Calculated properties

Formula; Space group; Method; ΔH_f [eV per atom]
C6H6CdN4; P-1; r²SCAN+rVV10; 0.0
rhombohedral In5Ga2N3As4; No. 160; DFT-r2SCAN; 0.0